Calculated properties

triclinic C16H20MnN8O6 in P-1 was studied in r2SCAN+rVV10, where its elastic modulus c11 equals 28.1 GPa, its elastic modulus c12 equals 14.6 GPa, its elastic modulus c13 equals 26.2 GPa, its elastic modulus c22 equals 21.0 GPa, its elastic modulus c23 equals 16.5 GPa and its elastic modulus c33 equals 96.1 GPa.
Within r2SCAN+rVV10, orthorhombic AlYBa2Te5 in Cmc21 is found to have an elastic modulus c44 of 11.5 GPa, an elastic modulus c55 of 31.2 GPa and an elastic modulus c66 of 20.7 GPa.
C12H30O24Sm2 in P-1 was studied in r2SCAN+rVV10, where its elastic modulus c11 equals 44.6 GPa, its elastic modulus c12 equals 18.4 GPa, its elastic modulus c13 equals 17.8 GPa, its elastic modulus c22 equals 31.4 GPa, its elastic modulus c23 equals 16.5 GPa and its elastic modulus c33 equals 34.2 GPa.
orthorhombic AuAgLa4N in Cmcm was studied in DFT-r2SCAN, where its elastic modulus c44 equals 13.2 GPa, its elastic modulus c55 equals 29.4 GPa and its elastic modulus c66 equals 14.2 GPa.
tetragonal MoWNbTa in P4mm was studied in DFT-r2SCAN, where its elastic modulus c11 equals 395 GPa, its elastic modulus c12 equals 167 GPa, its elastic modulus c13 equals 166 GPa, its elastic modulus c33 equals 393 GPa, its elastic modulus c44 equals 62.0 GPa and its elastic modulus c66 equals 65.7 GPa.
Within DFT-r2SCAN, hexagonal Zn3Mn in P63/mmc is found to have an elastic modulus c11 of 146 GPa, an elastic modulus c12 of 67.8 GPa, an elastic modulus c13 of 55.2 GPa, an elastic modulus c33 of 201 GPa and an elastic modulus c44 of 45.2 GPa.
Within DFT-r2SCAN, cubic Sn7Os3 in Im-3m is found to have an elastic modulus c11 of 222 GPa, an elastic modulus c12 of 89.0 GPa and an elastic modulus c44 of 24.9 GPa.
Within DFT-r2SCAN, Nb5CrMn4 in P4/mmm is found to have an elastic modulus c11 of 425 GPa, an elastic modulus c12 of 123 GPa, an elastic modulus c13 of 116 GPa, an elastic modulus c33 of 406 GPa, an elastic modulus c44 of 72.7 GPa and an elastic modulus c66 of 73.4 GPa.
monoclinic CrPSe4 in C2/m was studied in r2SCAN+rVV10, where its elastic modulus c44 equals 8.7 GPa, its elastic modulus c55 equals 12.2 GPa, its elastic modulus c66 equals 43.4 GPa, its elastic modulus c15 equals 1.0 GPa, its elastic modulus c25 equals 4.5 GPa and its elastic modulus c35 equals -2.1 GPa.
Cs6Fe2O5 in C2/m was studied in r2SCAN+U+rVV10, where its elastic modulus c46 equals 7.4 GPa.
orthorhombic Al3AgLa in Cmcm was studied in DFT-r2SCAN, where its elastic modulus c44 equals 54.9 GPa, its elastic modulus c55 equals 52.3 GPa and its elastic modulus c66 equals 54.7 GPa.
Within r2SCAN+rVV10, tetragonal CdTl4I6 in P4/mnc is found to have an elastic modulus c11 of 28.5 GPa, an elastic modulus c12 of 12.8 GPa, an elastic modulus c13 of 15.0 GPa, an elastic modulus c33 of 30.8 GPa, an elastic modulus c44 of 12.8 GPa and an elastic modulus c66 of 13.0 GPa.
Within DFT-r2SCAN, monoclinic Mg7Y3 in C2/m is found to have an elastic modulus c46 of -7.1 GPa.
triclinic C9H11NOS in P-1 was studied in r2SCAN+rVV10, where its elastic modulus c45 equals -0.6 GPa, its elastic modulus c46 equals -0.3 GPa and its elastic modulus c56 equals 1.5 GPa.
monoclinic IrSbSe in P21/c was studied in DFT-r2SCAN, where its elastic modulus c11 equals 252 GPa, its elastic modulus c12 equals 75.5 GPa, its elastic modulus c13 equals 69.7 GPa, its elastic modulus c22 equals 288 GPa, its elastic modulus c23 equals 72.0 GPa and its elastic modulus c33 equals 256 GPa.
La8AgAu2 in C2/m was studied in DFT-r2SCAN, where its elastic modulus c44 equals 21.9 GPa, its elastic modulus c55 equals 11.5 GPa, its elastic modulus c66 equals 20.0 GPa, its elastic modulus c15 equals -1.1 GPa, its elastic modulus c25 equals -2.9 GPa and its elastic modulus c35 equals -4.6 GPa.
NbRu6Al5 in Cmmm was studied in DFT-r2SCAN, where its elastic modulus c11 equals 387 GPa, its elastic modulus c12 equals 142 GPa, its elastic modulus c13 equals 156 GPa, its elastic modulus c22 equals 387 GPa, its elastic modulus c23 equals 155 GPa and its elastic modulus c33 equals 378 GPa.
triclinic C10H8F2O2 in P-1 was studied in r2SCAN+rVV10, where its elastic modulus c24 equals 0.8 GPa, its elastic modulus c25 equals -1.3 GPa, its elastic modulus c26 equals 0.3 GPa, its elastic modulus c34 equals -3.4 GPa, its elastic modulus c35 equals -3.4 GPa and its elastic modulus c36 equals 3.3 GPa.
Within DFT-r2SCAN, Ca2NbN3 in C2/c is found to have an elastic modulus c11 of 326 GPa, an elastic modulus c12 of 73.1 GPa, an elastic modulus c13 of 83.2 GPa, an elastic modulus c22 of 116 GPa, an elastic modulus c23 of 73.8 GPa and an elastic modulus c33 of 343 GPa.
orthorhombic Ni8Ge2B3 in Pmmn was studied in DFT-r2SCAN, where its elastic modulus c44 equals 95.3 GPa, its elastic modulus c55 equals 95.4 GPa and its elastic modulus c66 equals 132 GPa.
cubic Cu3La3As4 in I-43d was studied in DFT-r2SCAN, where its elastic modulus c11 equals 152 GPa, its elastic modulus c12 equals 48.7 GPa and its elastic modulus c44 equals 43.8 GPa.
Within r2SCAN+rVV10, triclinic Ag2Cl13 in P-1 is found to have an elastic modulus c45 of -0.7 GPa, an elastic modulus c46 of -0.1 GPa and an elastic modulus c56 of -1.0 GPa.
triclinic C20H18N4 in P-1 was studied in r2SCAN+rVV10, where its elastic modulus c45 equals 4.1 GPa, its elastic modulus c46 equals 3.6 GPa and its elastic modulus c56 equals 2.4 GPa.
Y3AgGa3 in C2/m was studied in DFT-r2SCAN, where its elastic modulus c44 equals 56.5 GPa, its elastic modulus c55 equals 47.3 GPa, its elastic modulus c66 equals 49.4 GPa, its elastic modulus c15 equals -2.3 GPa, its elastic modulus c25 equals 6.3 GPa and its elastic modulus c35 equals 3.2 GPa.
orthorhombic ZnFe2Zr2 in Immm was studied in DFT-r2SCAN, where its elastic modulus c11 equals 174 GPa, its elastic modulus c12 equals 97.3 GPa, its elastic modulus c13 equals 102 GPa, its elastic modulus c22 equals 171 GPa, its elastic modulus c23 equals 68.9 GPa and its elastic modulus c33 equals 178 GPa.
Within r2SCAN+U, tetragonal barium cobalt vanadate in I41/acd is found to have an elastic modulus c11 of 154 GPa, an elastic modulus c12 of 81.1 GPa, an elastic modulus c13 of 64.3 GPa, an elastic modulus c33 of 150 GPa, an elastic modulus c44 of 53.3 GPa and an elastic modulus c66 of 50.6 GPa.
Within r2SCAN+U, hexagonal iron(III) phosphite in P63/m is found to have an elastic modulus c11 of 32.7 GPa, an elastic modulus c12 of 13.3 GPa, an elastic modulus c13 of 12.3 GPa, an elastic modulus c33 of 135 GPa and an elastic modulus c44 of 23.8 GPa.
Within DFT-r2SCAN, monoclinic AlGaHf2 in P21/m is found to have an elastic modulus c11 of 245 GPa, an elastic modulus c12 of 65.6 GPa, an elastic modulus c13 of 76.7 GPa, an elastic modulus c22 of 219 GPa, an elastic modulus c23 of 111 GPa and an elastic modulus c33 of 180 GPa.
Within r2SCAN+rVV10, Ca2HfZrSb4 in P2/m is found to have an elastic modulus c11 of 107 GPa, an elastic modulus c12 of 30.9 GPa, an elastic modulus c13 of 45.7 GPa, an elastic modulus c22 of 107 GPa, an elastic modulus c23 of 46.3 GPa and an elastic modulus c33 of 93.4 GPa.
Within DFT-r2SCAN, rhombohedral Mo15Se19 in R-3c is found to have an elastic modulus c11 of 51.0 GPa, an elastic modulus c12 of 19.6 GPa, an elastic modulus c13 of 26.5 GPa and an elastic modulus c33 of 75.9 GPa.
triclinic UTl2Te2O8 in P-1 was studied in DFT-r2SCAN, where its elastic modulus c44 equals 11.6 GPa, its elastic modulus c55 equals 19.9 GPa, its elastic modulus c66 equals 16.6 GPa, its elastic modulus c14 equals 1.4 GPa, its elastic modulus c15 equals 5.0 GPa and its elastic modulus c16 equals 9.9 GPa.
triclinic Au3Cu2Pt2 in P-1 was studied in DFT-r2SCAN, where its elastic modulus c11 equals 245 GPa, its elastic modulus c12 equals 163 GPa, its elastic modulus c13 equals 148 GPa, its elastic modulus c22 equals 219 GPa, its elastic modulus c23 equals 157 GPa and its elastic modulus c33 equals 226 GPa.